According to DFT-r2SCAN, Zn3TeSe2 (I212121, orthorhombic) has a unit cell volume of 535.4 Å³, a number of atoms in the cell of 24 and a volume per atom of 22.31 Å³. According to r2SCAN+D3, Th3P4-type Nd3Te4 has a unit cell volume of 855.4 Å³, a number of formula units Z of 4 and a volume per atom of 30.55 Å³. At the DFT-r2SCAN level, ScSb2S4Br (C2/m) shows a unit cell volume (Z = 2) of 396.7 Å³. At the SevenNet-0 (machine-learned potential) level, Ge6SiC5 (Cm, monoclinic) (remark: doubtful: it relaxed to a cell whose proportions differ from the given one's by over 8%) shows a unit cell volume (24 atoms) of 321.1 Å³.